Computed values

Formula; Symmetry; Theory; Result
LiBaAlF6; P21/c; r2SCAN; "electrons per atom (filled shells, Ba 5p) 5.9; band centre from the valence band top (filled shells, Ba 5p) -8.34 eV; electrons per atom (filled shells, Al 3p) 0.5; band centre from the valence band top (filled shells, Al 3p) -2.73 eV; electrons per atom (filled shells, F 2p) 5.8; band centre from the valence band top (filled shells, F 2p) -1.39 eV"
monoclinic InNbO4(010)/tetragonal Zr3GeO8(001) interface; -; r²SCAN+rVV10; "work of separation 2.37 J/m²; shortest distance across 2.22 Å; interface dipole -0.58 eV"
Ba3ScUS6; R-3c; r²SCAN+rVV10; "mean Bader basin volume (Ba) 26.4 Å³; mean Bader basin volume (Sc) 10.1 Å³; mean Bader basin volume (U) 23.1 Å³; mean Bader basin volume (S) 30.3 Å³"
UMo13P9; P-6m2; r2SCAN; "states at the Fermi level per eV per atom of its element (U 6d) 0.12; states at the Fermi level per eV per atom of its element (U 5f) 1.13; states at the Fermi level per eV per atom of its element (Mo 4d) 0.61; states at the Fermi level per eV per atom of its element (P 3p) 0.059"